At the r²SCAN+D3(BJ) level, ThNI (P4/nmm) shows a volume of 26 Å³/atom. At the r2SCAN meta-GGA level, Li₄IrO₅ (I4/m) shows a volume of 9 Å³/atom. At the DFT (PBEsol) level, Sc₃Se₂S (Immm) shows a volume of 19 Å³/atom. At the r2SCAN meta-GGA level, MgLaPd (P6̄2m) shows a volume of 24 Å³/atom.